{"compound": "Sm₂O₂Te", "space_group": "I4/mmm", "system": "at 600 K", "method": "r²SCAN", "third-order force as a percentage of the second-order force for classical thermal displacements": 21, "Γ_4ph as a percentage of Γ_total for heat-carrying phonons": 20, "coherence contribution to lattice thermal conductivity in percent": 6}
{"compound": "BaNiO3-type BaZrSe₃", "system": "n-type conduction", "method": "r²SCAN + spin-orbit coupling", "remark": "The undoped crystal's own electrons and holes change the coefficient by 10 μV/K or more up to 10¹⁹ per cm³ at 300 K, up to 10²⁰ at 600 K and up to 10²⁰ at 900 K, and the second set's often at heavier doping and lower temperature too. Those values, of which some even have their sign reversed, hang on the gap, and on giving electrons and holes the same relaxation time. r2SCAN can close a real gap. HSE06 gives these bands a gap of 0.02 eV", "thermoelectric power at 900 K and a carrier density of 1e+18 cm⁻³ [uV/K]": 4, "thermoelectric power at 900 K and a carrier density of 1e+19 cm⁻³ [uV/K]": -4, "thermoelectric power at 900 K and a carrier density of 1e+20 cm⁻³ [uV/K]": -66, "thermoelectric power at 900 K and a carrier density of 1e+21 cm⁻³ [uV/K]": -74}